DFT results

r²SCAN+rVV10 predicts that melt-quenched amorphous Zr₂₆.₇Y₈O₆₅.₃ (remark: a learned potential made the glass) has a dens. of 5.35 g cm⁻³. r²SCAN gives Cr₂Zr (I4₁/amd, no. 141) (remark: metallic, and in good metals electrons carry most of the heat) a bulk modulus divided by modulus of rigidity of 1.67, a longitudinal elastic wave velocity (vl) of 4.78 km/s, a vt of 2.76 km/s, a vm of 3.07 km/s, a θ_Debye of 357 K and a lower limit of lattice thermal conductivity of 0.88 W/m·K. r²SCAN+rVV10 predicts that Ag₃CdCl₈ (C2/m, no. 12) has a dNN(Ag–Cl) of 2.45 Å and a dNN(Cd–Cl) of 2.58 Å. revTPSS predicts that CdCl₂O₂PbSr (Cm, no. 8) has a calculated widest gap in the density of states around EF of 2.978 eV and a calculated HOMO-LUMO gap of 2.978 eV. r²SCAN gives AlO₄V (P1̄, no. 2) an elastic stiffness C44 of 62.5 GPa, an elastic stiffness C55 of 53.2 GPa, an elastic stiffness C66 of 61.1 GPa, an elastic stiffness C14 of 4.2 GPa, an elastic stiffness C15 of 13.2 GPa and an elastic stiffness C16 of 13.4 GPa. r²SCAN+rVV10 gives Te₃YZr₂ (Pmm2, no. 25) (remark: the magnetic order is undecided) a highest magnetic moment on any atom of 0.21 μB, a spontaneous magnetization of 0.00 T, an absolute value of the spin polarization at EF of 24 % and a magnetic energy difference ΔE = E_other − EFM (lowest-energy other order) of -1 meV per magnetic atom. r²SCAN predicts that Sc6RuGa2 (P-62m) has a Sc 3d orbital occupancy per atom of 1.8, a normalized first moment of the occupied Sc 3d projected density of states about EF of -1.47 eV, a Ru 4d orbital occupancy per atom of 7.6, a normalized first moment of the occupied Ru 4d projected density of states about EF of -2.40 eV, a Ga 4s orbital occupancy per atom of 1.3 and a normalized first moment of the occupied Ga 4s projected density of states about EF of -6.29 eV. HSE gives Y2ScInN4 (Fmmm) an enthalpy of formation of -1.39 eV atom⁻¹. vdW-DF3-opt2 gives Ag substituting for Cu (AgCu) in tetragonal CdCu₂GeSe₄ (1 in 8) (remark: doubtful: it includes the strain energy of another functional's geometry) an energy of substitution of 0.29 eV. r²SCAN+rVV10 predicts that C16H19ClO2S (P-1) has a hole effective mass mh* at 7° from [001] of 6.6 m0, an effective hole mass at 10 degrees from the direction perpendicular to the a–c plane of 13 m0 and a mh* (5° from a*) of 28 m0. r²SCAN+rVV10 predicts that Ga₂NaNi (Cmcm, no. 63) has a CIELAB a* − b* of -9.0. optB88-vdW gives CrNNb (P4/nmm, no. 129) (+2% uniaxial strain along [001]) an electronic density of states near the Fermi level (within about 0.2 eV) of 0.396 states/eV per atom, an elastic strain energy of 5.694 meV per atom and a uniaxial tensile stress (negative in compression) of 7.853 GPa.